{"compound": "MgZnO2", "space_group": "R3m", "method": "PET-MAD-S 1.6+D3(BJ) (machine-learned potential)", "unit cell volume (hexagonal axes) [Å³]": 280.8, "number of formula units Z": 6}
{"compound": "rhombohedral Hg3Nd4", "space_group": "R-3", "method": "r2SCAN meta-GGA", "cell volume V (hexagonal axes) [Å³]": 1196, "number of formula units Z": 6, "volume per atom [Å³]": 28.47}
{"compound": "tetragonal AsB2InSb2", "space_group": "I-4m2", "method": "PET-MAD-S 1.6 (machine-learned potential)", "cell volume [Å³]": 263.7, "number of formula units Z": 2}
{"compound": "hexagonal HfPTi", "space_group": "P-62m", "method": "PET-MAD-S 1.6 (machine-learned potential)", "unit cell volume [Å³]": 144.5, "number of formula units Z": 3}
{"compound": "trigonal Co4In3SbSn2", "space_group": "P3m1", "method": "r2SCAN meta-GGA", "unit-cell volume [Å³]": 184.3, "number of atoms in the cell": 10, "volume per atom [Å³]": 18.43}
{"compound": "orthorhombic N3VW", "space_group": "Pmc2_1", "method": "r2SCAN meta-GGA", "cell volume (Z = 8) [Å³]": 396.0}
{"compound": "Mg9GdPb4", "space_group": "I4/mcm", "method": "PBE+U", "volume of the unit cell (Z = 4) [Å³]": 1472}
{"compound": "Ni2Al3", "space_group": "I4/mmm", "method": "r2SCAN meta-GGA", "conventional cell volume (10 atoms) [Å³]": 124.3, "volume per atom [Å³]": 12.43}
{"compound": "tetragonal As3Ir4La2P", "space_group": "P-4m2", "method": "r2SCAN meta-GGA", "unit cell volume [Å³]": 183.0, "number of formula units Z": 1}
{"compound": "tetragonal Co2CuMnN", "space_group": "P4/mmm", "method": "r2SCAN meta-GGA", "volume of the conventional unit cell (Z = 1) [Å³]": 54.03}
{"compound": "orthorhombic CoFeMnSi6", "space_group": "Pmm2", "method": "r2SCAN meta-GGA", "unit cell volume (9 atoms) [Å³]": 111.8}
{"compound": "monoclinic Cu2Se2SiTe2Zn", "space_group": "C2", "method": "r2SCAN+rVV10", "unit cell volume [Å³]": 374.6, "number of atoms in the cell": 16, "volume per atom [Å³]": 23.41}
{"compound": "rhombohedral K3Mn2O8", "space_group": "R-3m", "method": "r2SCAN+U", "unit cell volume (hexagonal axes) [Å³]": 600.6, "number of atoms in the cell": 39}
{"compound": "HfSnO3", "space_group": "R3m", "method": "r2SCAN+rVV10", "volume of the conventional unit cell (hexagonal axes) [Å³]": 213.2, "number of formula units Z": 3}
{"compound": "AgCu2In5", "space_group": "Cm", "method": "HSE06 hybrid DFT", "unit-cell volume [Å³]": 334.3, "number of formula units Z": 2}
{"compound": "Ca2Sn2SiGeO10", "space_group": "C2", "method": "DFT (PBEsol)", "unit-cell volume [Å³]": 402.5, "number of formula units Z": 2, "volume per atom [Å³]": 12.58}
{"compound": "ordered Hf0.5Zr0.5O2", "space_group": "I4_1/amd", "method": "DFT (PBEsol)", "cell volume V (24 atoms) [Å³]": 256.6}
{"compound": "monoclinic CdCu2S2SnTe2", "space_group": "C2", "method": "r2SCAN+rVV10", "cell volume [Å³]": 400.0, "number of atoms in the cell": 16}
{"compound": "orthorhombic BiLa3O7", "space_group": "Cmcm", "method": "HSE06 hybrid DFT", "cell volume V [Å³]": 696.5, "number of atoms in the cell": 44}
{"compound": "Bi2(SO4)3", "space_group": "R-3", "method": "r2SCAN meta-GGA", "unit cell volume (hexagonal axes) [Å³]": 1729, "number of formula units Z": 6, "volume per atom [Å³]": 16.95}
{"compound": "orthorhombic O4Zn2Zr", "space_group": "Imma", "method": "HISS", "volume of the conventional unit cell [Å³]": 328.5, "number of formula units Z": 4, "volume per atom [Å³]": 11.73}
{"compound": "orthorhombic GaH5Mg", "space_group": "Pnma", "method": "r2SCAN+rVV10", "unit cell volume (Z = 4) [Å³]": 323.7, "volume per atom [Å³]": 11.56}
{"compound": "cubic Hf2TaZr", "space_group": "Fm-3m", "method": "r2SCAN meta-GGA", "conventional cell volume (16 atoms) [Å³]": 336.0, "volume per atom [Å³]": 21.00}
{"compound": "tetragonal PSr2", "space_group": "I4_1/amd", "method": "GAM", "volume of the conventional unit cell [Å³]": 491.3, "number of formula units Z": 4, "volume per atom [Å³]": 40.94}